At the r2SCAN+rVV10 level, Hg3Nb2O2F8 (Cm, No. 8) shows a unit cell volume (30 atoms) of 507.0 Å³.

At the r²SCAN level, RbCuF3 (Pbam, No. 55) shows a unit cell volume of 278.4 Å³, a number of atoms in the cell of 20 and a volume per atom of 13.92 Å³.

At the PBEsol level, MgGa2S4 (R3m, No. 160) shows a unit cell volume (hexagonal axes) of 806.3 Å³, a number of atoms in the cell of 42 and a volume per atom of 19.20 Å³.

According to HSE03+SOC, HfTiZnGa (I-4m2) has a unit cell volume of 135.1 Å³ and a number of formula units Z of 2.

At the optB88-vdW level, CdCu2O3 (Pmmn, No. 59) shows a unit cell volume (Z = 2) of 144.0 Å³.

At the r2SCAN+rVV10 level, VPdCuP2 (P2_1/m, No. 11) shows a unit cell volume of 137.0 Å³, a number of formula units Z of 2 and a volume per atom of 13.70 Å³.

At the PET-OMAD-S (machine-learned potential) level, Ca4ZnCu5Al2 (Amm2, No. 38) shows a unit cell volume (24 atoms) of 429.5 Å³.

According to RPBE, TiMoCoAl (F-43m, No. 216) has a unit cell volume of 237.8 Å³, a number of formula units Z of 4 and a volume per atom of 14.86 Å³.

At the r2SCAN+D3(BJ) level, VMoRu (P4/nmm) shows a unit cell volume (Z = 2) of 84.02 Å³.

According to r²SCAN, Ga27As26P (F-43m, No. 216) has a unit cell volume (Z = 4) of 4892 Å³.

According to HSE06, RaMg2Se3 (Immm, No. 71) has a unit cell volume (Z = 2) of 326.2 Å³.

According to PBE, HfZr2TaN4 (P4mm, No. 99) has a unit cell volume (8 atoms) of 93.24 Å³.

According to LDA, K2LiScCl6 (Fm-3m, No. 225) has a unit cell volume (Z = 4) of 913.4 Å³.

According to PBEsol, CsRb3Sr2Ca2As4 (Fmm2, No. 42) has a unit cell volume of 1756 Å³ and a number of formula units Z of 4.

According to r²SCAN, Dy2CuGe2O8 (Cm, No. 8) has a unit cell volume (52 atoms) of 615.7 Å³.

At the r2SCANh level, Nb3N5 (Cmcm, No. 63) shows a unit cell volume of 408.0 Å³ and a number of atoms in the cell of 32.

According to PBEsol, Ca3SSe2 (Immm, No. 71) has a unit cell volume of 291.3 Å³, a number of formula units Z of 2 and a volume per atom of 24.28 Å³.

At the MACE-MPA-0 (machine-learned potential) level, Na3H6NbO7 (R3, No. 146) shows a unit cell volume (hexagonal axes, 51 atoms) of 535.4 Å³ and a volume per atom of 10.50 Å³.

At the LDA level, Sn2Hf4C3Ge3 (P3m1, No. 156) shows a unit cell volume of 230.7 Å³ and a number of atoms in the cell of 12.

According to PET-OMat-S (machine-learned potential), YNiIn5 (P4/mmm, No. 123) has a unit cell volume (Z = 1) of 160.1 Å³.

At the PBEsol level, NbMo2WIr8Al4 (I4/mmm, No. 139) shows a unit cell volume of 451.6 Å³ and a number of formula units Z of 2.

At the LDA level, Ag2SiS3 (Cmc2_1, No. 36) shows a unit cell volume of 477.7 Å³ and a number of atoms in the cell of 24.

At the r²SCAN level, KBiCu2S3 (P-1, No. 2) shows a unit cell volume of 627.2 Å³ and a number of atoms in the cell of 28.

At the r²SCAN level, CeRu2Si2 (I4/mmm, No. 139) shows a unit cell volume (10 atoms) of 171.5 Å³.